monoclinic ordered MgSnSe1.5Te0.5 in Cm, (100) plane strained biaxially by -3% | r2SCAN (remark: without LO-TO splitting) | highest phonon wavenumber at q = 0 (without LO–TO splitting): 247 1/cm
CsAs4O6I in P6/mmm | r2SCAN+rVV10 (remark: without LO-TO splitting) | highest phonon wavenumber at q = 0 (without LO–TO splitting): 780 1/cm
tetragonal TiNbMoZn intermetallic in P4mm, -2% axial strain in the [001] direction | r2SCAN (remark: without LO-TO splitting) | highest phonon wavenumber at q = 0 (without LO–TO splitting): 285 1/cm
monoclinic magnesium beryllium sulfide Mg2BeS3 in Cc | HSE06 (remark: without LO-TO splitting) | highest phonon wavenumber at q = 0 (without LO–TO splitting): 515 1/cm
monoclinic Ba2BiSbO6 | r2SCAN (remark: without LO-TO splitting) | highest phonon wavenumber at q = 0 (without LO–TO splitting): 684 1/cm
tetragonal ordered Mg0.5Zn0.5GeAs2 in I-4 | r2SCAN (remark: without LO-TO splitting) | highest phonon wavenumber at q = 0 (without LO–TO splitting): 311 1/cm
Ta2WSi6 in C222 | PET-MAD-S 1.6 (machine-learned potential) (remark: without LO-TO splitting) | highest phonon wavenumber at q = 0 (without LO–TO splitting): 418 1/cm
rhombohedral ordered In0.125Ga0.5Al0.375N in R3m | PET-OMat-S (machine-learned potential) (remark: without LO-TO splitting) | highest phonon wavenumber at q = 0 (without LO–TO splitting): 773 1/cm
Cu2Au2Ag in C2/c, +1.5% biaxial strain in the (001) plane, other dimensions held | EAM (force field) (remark: without LO-TO splitting) | highest phonon wavenumber at q = 0 (without LO–TO splitting): 188 1/cm
hexagonal titanium monoselenide in P63/mmc, +0.5% axial strain in the [0001] direction | PBEsol (remark: without LO-TO splitting) | highest phonon wavenumber at q = 0 (without LO–TO splitting): 271 1/cm
trigonal rubidium lutetium scandium sulfide Rb2LuScS4 in P-3m1 | r2SCAN+rVV10 (remark: without LO-TO splitting) | highest phonon wavenumber at q = 0 (without LO–TO splitting): 349 1/cm
orthorhombic KCNS in Pbcm, +3% axial strain in the [100] direction | PBEsol (remark: without LO-TO splitting) | highest phonon wavenumber at q = 0 (without LO–TO splitting): 2059 1/cm
rhombohedral ordered Mg0.4Hg0.2Zn0.4Se in R3m, +1% axial strain in the [11-20] direction | PET-OMat-S+D3(BJ) (machine-learned potential) (remark: without LO-TO splitting) | highest phonon wavenumber at q = 0 (without LO–TO splitting): 326 1/cm
cubic Mg2HgSn intermetallic in Fm-3m | r2SCAN (remark: without LO-TO splitting) | highest phonon wavenumber at q = 0 (without LO–TO splitting): 163 1/cm
tetragonal RuNi4Al5 intermetallic in P4/mmm | PBEsol (remark: without LO-TO splitting) | highest phonon wavenumber at q = 0 (without LO–TO splitting): 383 1/cm
tetragonal titanium zirconium vanadium germanide Ti2ZrVGe2 in P-4m2, (001) plane strained biaxially by -1.5% | PBEsol (remark: without LO-TO splitting) | highest phonon wavenumber at q = 0 (without LO–TO splitting): 331 1/cm
CdAl2Te4 in P-42m | PBEsol (remark: without LO-TO splitting) | highest phonon wavenumber at q = 0 (without LO–TO splitting): 345 1/cm
hexagonal TaGeSe2 in P-6m2 | PBEsol (remark: without LO-TO splitting) | highest phonon wavenumber at q = 0 (without LO–TO splitting): 286 1/cm
rhombohedral ordered In0.2Al0.8P0.6Sb0.4 in R3m | PET-OMAD-S (machine-learned potential) (remark: without LO-TO splitting) | highest phonon wavenumber at q = 0 (without LO–TO splitting): 422 1/cm
cubic double perovskite strontium nickel molybdate | r2SCAN+U (remark: has imaginary modes; without LO-TO splitting) | highest phonon wavenumber at q = 0 (without LO–TO splitting): 840 1/cm
tetragonal Pt2AgCu2 intermetallic in I4mm | EAM (force field) (remark: without LO-TO splitting) | highest phonon wavenumber at q = 0 (without LO–TO splitting): 228 1/cm
rhombohedral ordered CuAl0.5In0.5O2 in R-3m | CAM-B3LYP (remark: without LO-TO splitting) | highest phonon wavenumber at q = 0 (without LO–TO splitting): 812 1/cm
trigonal Al6Te2Se3S in P3m1 | rev-vdW-DF2 (remark: without LO-TO splitting) | highest phonon wavenumber at q = 0 (without LO–TO splitting): 444 1/cm
rhombohedral lithium iridium selenide LiIrSe2 in R-3m, at the lattice parameters of LiIrS2 | PBEsol (remark: without LO-TO splitting) | highest phonon wavenumber at q = 0 (without LO–TO splitting): 284 1/cm
tellurobismuthite (bismuth telluride), -3.6% strain along [1-100], no Poisson relaxation | PET-OMat-S+D3(BJ) (machine-learned potential) (remark: without LO-TO splitting) | highest phonon wavenumber at q = 0 (without LO–TO splitting): 152 1/cm [measured: unstrained Bi2Te3 (R-3m): highest zone-centre phonon 134 cm⁻¹ (single crystal, 298 K, A1g Raman mode, bulk, Raman spectroscopy)]
hexagonal IrCuAl2 intermetallic in P63mc | PBEsol (remark: without LO-TO splitting) | highest phonon wavenumber at q = 0 (without LO–TO splitting): 385 1/cm
chalcopyrite In0.5Al0.5As | r2SCAN+rVV10 (remark: without LO-TO splitting) | highest phonon wavenumber at q = 0 (without LO–TO splitting): 359 1/cm
tetragonal AgPN2 in I-42d | r2SCAN (remark: without LO-TO splitting) | highest phonon wavenumber at q = 0 (without LO–TO splitting): 1099 1/cm
ZrSnPtS6 in P3m1, +1.5% shear strain between [11-20] and [1-100] | rVV10 (remark: without LO-TO splitting) | highest phonon wavenumber at q = 0 (without LO–TO splitting): 339 1/cm
tetragonal Ti5WZn2 intermetallic in I4/mmm | PET-OMAD-S (machine-learned potential) (remark: without LO-TO splitting) | highest phonon wavenumber at q = 0 (without LO–TO splitting): 248 1/cm
tetragonal CoNi12Ga3 intermetallic in P4/mmm | MACE-MPA-0 (machine-learned potential) (remark: without LO-TO splitting) | highest phonon wavenumber at q = 0 (without LO–TO splitting): 261 1/cm
trigonal strontium iridium aluminum oxide SrIrAlO6 in P-31c | SevenNet-0 (machine-learned potential) (remark: without LO-TO splitting) | highest phonon wavenumber at q = 0 (without LO–TO splitting): 659 1/cm